Computed values

Q: What does r2SCAN+rVV10 give for HfSe2Cl12 (Fdd2)?
A: The electric field gradient V_zz at Hf is -1.53 ×10²¹ V/m², the (V_xx − V_yy)/V_zz at the Hf site is 0.25, the magnitude of e²qQ/h at the Hf site is 125 MHz, the highest Hf NQR frequency is 26.6 MHz, the electric field gradient V_zz at Se is -15.4 ×10²¹ V/m² and the (V_xx − V_yy)/V_zz at the Se site is 0.06.